Simulation summary

When tetragonal PbTiO3(100) covered by fcc Au(110) is calculated with r2SCAN+rVV10, the shortest interatomic distance across the interface is 2.32 Å and the interface dipole potential is 1.53 eV.

When PdAl4Si (I4_1/amd) is calculated with r²SCAN (remark: metallic, and in good metals electrons carry most of the heat), the electronic thermal conductivity from the Wiedemann–Franz law at 300 K is 31 W m⁻¹ K⁻¹, the B/G ratio is 2.17, the longitudinal sound velocity is 6.53 km s⁻¹, the transverse sound velocity is 3.49 km s⁻¹, the average sound velocity is 3.89 km s⁻¹, the Debye temperature TD is 448 K and the minimum lattice thermal conductivity is 1.1 W m⁻¹ K⁻¹.

When YGaSi (Imma) is calculated with r²SCAN, the volume-normalised absorption cross-section of a small spherical particle in water over 400–700 nm is 15 μm²/μm³ and the volume-normalised absorption cross-section of a small spherical particle in water over 700–1350 nm is 4.2 μm²/μm³.

When a substitutional N impurity at the S site in Cd4Te3S (Pmm2) (at the chemical potential limit most favorable to the defect) is calculated with r2SCAN+rVV10 with HSE06 band edges, the defect formation energy at mid-gap is 2.61 eV.

When BaAl4O7 (C2/c) (300 K) is calculated with r²SCAN, the frequency ω at which the normalized cumulative κL reaches 50% is 58 1/cm and the frequency ω at which the normalized cumulative κL reaches 90% is 331 1/cm.

When Pt5Zn (P4/mmm) is calculated with r²SCAN, the elastic stiffness c33 is 299.8 GPa, the elastic stiffness c44 is 68.66 GPa, the ν (Hill average) is 0.386, the longitudinal acoustic velocity (polycrystalline average) is 4.108 km s⁻¹, the vt (polycrystal) is 1.773 km s⁻¹ and the ΘD (elastic) is 242.2 K.

When LaRu2GeN (Cmcm) is calculated with r²SCAN, the plasma energy ħω_p along a is 2.7 eV, the b-axis plasma energy is 3.6 eV and the plasma frequency ωp along c is 3.8 eV.

When Y3Ag2Ga9 (Immm) is calculated with r²SCAN, the atomic volume is 18.9 Å³/atom.

When AgCu2TeSe4 (I-42m) is calculated with r2SCAN+rVV10, the Ag-4d N(EF) per eV per Ag atom is 0.17, the Cu-3d N(EF) per eV per Cu atom is 0.46, the Te-5s N(EF) per eV per Te atom is 0.31, the Te-5p N(EF) per eV per Te atom is 0.087 and the Se-4p N(EF) per eV per Se atom is 0.84.

We ran r²SCAN on HgZn3S4 (P-43m) and found that its B/G ratio is 2.62, its longitudinal sound velocity is 4.61 km s⁻¹, its transverse sound velocity is 2.32 km s⁻¹, its average sound velocity is 2.60 km s⁻¹, its Debye temperature TD is 281 K and its minimum lattice thermal conductivity is 0.68 W m⁻¹ K⁻¹.

We ran r²SCAN on Ir3Cu (C2/m) and found that its volume-normalised absorption cross-section of a small spherical particle in water over 400–700 nm is 8.4 μm²/μm³ and its volume-normalised absorption cross-section of a small spherical particle in water over 700–1350 nm is 1.9 μm²/μm³.

We ran GGA-PBEsol on CsCdAs (C2/m) (remark: doubtful) and found that its static dielectric constant ε0 is 14.4.

When Sr2RuIO6 (Pmn2_1) is calculated with r²SCAN, the atomic volume is 17.3 Å³/atom.

We ran r2SCAN+U shifted to the HSE06 gap on Co2F5 (Cc) and found that its RI at 589 nm (vibration direction 4° from a) is 1.84, its refractive index approximately perpendicular to (001) at a wavelength of 589 nm is 2.02 and its refractive index at 589 nm for light polarized along b is 2.50.

When Ra2InRuO6 (Fm-3m) is calculated with r²SCAN, the formation energy is -2.13 eV atom⁻¹.

When C40 TaSi2(0001) (TaSi2-terminated, with TaSi2 beneath) is calculated with r²SCAN, the scalar surface stress ½ Tr f (positive if tensile) is 4.0 N/m.

When 2H-CrS2 is calculated with HSE06+D3, the lowest zone-centre optic mode frequency (negative when imaginary) is 22.02 1/cm.

We ran HSE on CaMg30NiO32 (P4/mmm) and found that its computed energy band gap is 5.32 eV.

When CaIn2SiO6 (Cc) (-1.2% biaxial strain in the (001) plane) is calculated with EV93 (remark: doubtful), the reciprocal of the direction-averaged inverse hole effective mass is 2.663 m_e.

When GaCrSe3 (Pnma) is calculated with r²SCAN, the percent expansion of the a axis for 1% volume expansion is 0.47, the axial strain εb (%) at a volume strain of 1% is 0.20 and the percentage change in lattice constant c for a volume change of 1% is 0.33.

When Hf2ZrO3 (P-62m) is calculated with r²SCAN, the formation energy is -2.81 eV atom⁻¹.

When ZrIrAs (P-62m) is calculated with SCAN+rVV10, the electronic DOS in a window of about ±0.2 eV centered on the Fermi energy is 0.613 states/eV per atom.

When SnSe (P6_3mc) is calculated with HISS, the computed lowest direct bandgap is 0.387 eV. Experimentally, SnSe (orthorhombic, Pnma) has a smallest direct gap of 1.2 eV (300 K).

When fcc Cu(111) covered by tetragonal Ti4O5(100), fit 4 is calculated with r2SCAN+rVV10, the work of separation W_sep is 2.14 J/m^2, the shortest interatomic distance across the interface is 2.14 Å and the ΔΦ (Ti4O5 relative to Cu) is -2.40 eV.